First-principles data

[r2SCAN+rVV10] ThOsBe (I41md): unit cell volume (Z = 4) = 223.0 Å³